According to r2SCAN+rVV10, a bilayer of Cr3Se4 has a normal traction–separation stiffness of 56.7 GPa/nm, a shear stiffness per unit area of 19.0 GPa/nm and a vdW gap between facing atomic planes of 3.013 Å.